DFT results

Compound  Space group  Theory  Result
MnTiO3F  Cc  r2SCAN+U  unit cell volume 257.5 Å³; number of atoms in the cell 24
Y2PdGa  Amm2  DFT (LDA)  unit cell volume 172.7 Å³; number of formula units Z 2; volume per atom 21.58 Å³
Co3NiSi4  P21  DFT-PBE  unit cell volume 177.1 Å³; number of atoms in the cell 16
monoclinic PuAuCd2O6  C2/m, #12  DFT-r2SCAN  unit cell volume 296.2 Å³; number of formula units Z 2
cubic TiY3O  Pm-3m, #221  MS-PBEl  unit cell volume (Z = 1) 113.8 Å³; volume per atom 22.76 Å³
trigonal LaGeAsO6  P312, #149  DFT-HSE06  unit cell volume 110.0 Å³; number of atoms in the cell 9
triclinic C2H6N10S2  P-1, #2  HSE06+D3  unit cell volume 213.8 Å³; number of atoms in the cell 20; volume per atom 10.69 Å³
tetragonal Bi2Na2O2SSe  P4mm, #99  PET-OMAD-S+D3(BJ) (machine-learned potential)  unit cell volume 144.4 Å³; number of formula units Z 1; volume per atom 18.05 Å³
rhombohedral Co3SmP7  R-3c, #167  DFT-PBE  unit cell volume (hexagonal axes, Z = 6) 1018 Å³; volume per atom 15.43 Å³
monoclinic GdK3Br6  C2, #5  r2SCAN+rVV10  unit cell volume 772.6 Å³; number of atoms in the cell 20; volume per atom 38.63 Å³
Mg2TeSe  P4/mmm  MS1  unit cell volume (4 atoms) 94.38 Å³
monoclinic Ni3CoSi4  Pm, #6  PET-OMat-S (machine-learned potential)  unit cell volume 192.4 Å³; number of atoms in the cell 16; volume per atom 12.02 Å³